When rhombohedral Ag₃Bi₃ZrSe₈ in R3̄m is calculated with r2SCAN+rVV10, the electron DOS effective mass is 0.66 m0, the effective density of states at the conduction band edge at 300 K is 1.3e+19 cm^-3, the energy offset of the second conduction band from the first is 0.03 eV, the effective mass of holes is 0.23 m0, the hole DOS mass mdh is 0.66 m0 and the effective density of states for holes at T = 300 K is 1.4e+19 cm^-3.